Computed values

compound; space group; functional; result
hexagonal calcium nickel boride (CaNi₄B); P6/mmm; r2SCAN meta-GGA; "distance between the nearest nickel and boron atoms 2.00 Å; Ni–Ni nearest-neighbor distance 2.46 Å; distance between the nearest calcium and nickel atoms 2.86 Å"
rhombohedral cerium plutonium oxide (Ce₃PuO₈); R3̄m; r2SCAN+U; "distance between the nearest plutonium and oxygen atoms 2.34 Å; distance between the nearest cerium and oxygen atoms 2.35 Å"
tetragonal Ba₃LaZn₄ intermetallic; P4/mmm; r2SCAN meta-GGA; "Zn–Zn nearest-neighbor distance 3.15 Å; distance between the nearest lanthanum and zinc atoms 3.23 Å; distance between the nearest barium and zinc atoms 3.47 Å"
wurtzite cadmium selenide; P6₃mc; r2SCAN+rVV10; distance between the nearest cadmium and selenium atoms 2.64 Å
trigonal cadmium neptunium titanium oxide (CdNpTiO₆); P3̄1c; r2SCAN+U; "distance between the nearest titanium and oxygen atoms 1.97 Å; distance between the nearest neptunium and oxygen atoms 2.06 Å; distance between the nearest cadmium and oxygen atoms 2.34 Å"
YNb6Sn6; Immm; r2SCAN meta-GGA; "Nb–Nb nearest-neighbor distance 2.89 Å; distance between the nearest niobium and tin atoms 2.91 Å; distance between the nearest yttrium and tin atoms 3.14 Å"
trigonal Cs₂Ge₄O₇; P3̄m1; r2SCAN meta-GGA; "distance between the nearest germanium and oxygen atoms 1.73 Å; distance between the nearest cesium and oxygen atoms 3.07 Å"
NaSrGaP2; C2/m; r2SCAN+rVV10; "distance between the nearest gallium and phosphorus atoms 2.42 Å; distance between the nearest sodium and phosphorus atoms 2.69 Å; distance between the nearest strontium and phosphorus atoms 2.99 Å"
tetragonal MnRh₂Pt intermetallic; I4̄m2; r2SCAN meta-GGA; "distance between the nearest manganese and rhodium atoms 2.71 Å; distance between the nearest rhodium and platinum atoms 2.71 Å"
Zn2Te3O8; C2/c; r2SCAN meta-GGA; "distance between the nearest tellurium and oxygen atoms 1.88 Å; distance between the nearest zinc and oxygen atoms 2.00 Å"
monoclinic CaFe(SO₄)₂; C2/m; r2SCAN+U; "distance between the nearest sulfur and oxygen atoms 1.46 Å; distance between the nearest iron and oxygen atoms 2.09 Å; distance between the nearest calcium and oxygen atoms 2.48 Å"
rhombohedral Sr₂Mg₁₆Zn intermetallic; R3m; r2SCAN meta-GGA; "distance between the nearest magnesium and zinc atoms 2.92 Å; Mg–Mg nearest-neighbor distance 2.98 Å; distance between the nearest strontium and zinc atoms 3.48 Å; distance between the nearest strontium and magnesium atoms 3.68 Å"
rhombohedral MnPt₄Al₃ intermetallic; R3̄m; r2SCAN meta-GGA; "distance between the nearest platinum and aluminum atoms 2.49 Å; distance between the nearest manganese and platinum atoms 2.74 Å"
rhombohedral lanthanum phosphide (La₃P₂); R3̄m; r2SCAN+rVV10; distance between the nearest lanthanum and phosphorus atoms 2.92 Å
tetragonal LaIn₂Bi intermetallic; P4/mmm; r2SCAN+rVV10; "In–In nearest-neighbor distance 3.37 Å; distance between the nearest lanthanum and bismuth atoms 3.37 Å"
tetragonal SrBe(OH)₄; I4₁/acd; r2SCAN meta-GGA; "distance between the nearest oxygen and hydrogen atoms 0.96 Å; distance between the nearest beryllium and oxygen atoms 1.63 Å; distance between the nearest strontium and oxygen atoms 2.55 Å"